- triclinic K$_{2}$Cd(SeO$_{4}$)$_{2}$·2H$_{2}$O (P$\bar{1}$, #2): r2SCAN shifted to the HSE06 gap refractive index at long wavelengths 1.63, electronic permittivity 2.64, refractive index at 589 nm 1.64, birefringence at long wavelengths 0.021, birefringence at 589 nm 0.022, Abbe number 54
- tetragonal PdS (110)/monoclinic Y$_{2}$SiO$_{5}$ (20$\bar{1}$) heterojunction: r2SCAN+rVV10 with HSE06 band edges valence offset (film less substrate) 0.79 eV, conduction offset (film less substrate) -4.89 eV
- rhombohedral BaHf$_{4}$S$_{8}$ (R$\bar{3}$m, #166): r2SCAN+rVV10 colour CIELAB (L*) 49, colour CIELAB (a*) 2, colour CIELAB (b*) -21, colour CIELAB (C*) 21
- tetragonal ScTiTaO$_{6}$ (P4$_{2}$nm, #102): r²SCAN (remark: signs depend on the cell's orientation) second-harmonic coefficient (d31) -2.99 pm/V, second-harmonic coefficient (d33) 1.79 pm/V
- rhombohedral CsKRuI$_{6}$ (R$\bar{3}$m, #166), superlattice with a 2 + 2 repeat: r²SCAN magnetic moment 0.22 μB per atom
- tetragonal Co$_{2}$MoSi (P4/mmm, #123): r²SCAN site moments (Co) 0.64 μB, site moments (Mo) 0.07 μB, site moments (Si) -0.03 μB
- BaAg2Sn (R-3m): r²SCAN bulk modulus 42 GPa
- orthorhombic Ca$_{4}$AgZn$_{3}$ (Pmm2, #25): r²SCAN (remark: metallic, and in good metals electrons carry most of the heat) bulk over shear modulus 2.39, longitudinal sound speed 3.91 km/s, transverse sound speed 2.02 km/s, mean sound speed 2.26 km/s, Debye temperature 226 K, minimum lattice thermal conductivity 0.50 W/(m K)
- NiAl3O5 (Pmmm): r2SCAN+U volume 10.9 Å³ per atom
- tetragonal Sr$_{5}$Au$_{4}$Ge (P4/mmm, #123): r²SCAN colour CIELAB (L*) 74, colour CIELAB (a*) 4, colour CIELAB (b*) 26, colour CIELAB (C*) 26
- Ag6SiO4(SO4) (I41/amd), neutral Ag vacancy, site 8e at 0 0.25 0.11, Ag-rich: r²SCAN formation energy 0.57 eV
- orthorhombic Sr$_{2}$GeO$_{4}$ (Ama2, #40), fluorine substitutional on oxygen (site 1 of 3), 1-in-24 replacement: GGA-PBEsol (remark: doubtful: a label or description may not fit the structure that was computed) mean distance from the doped site to its nearest neighbour 2.265 Å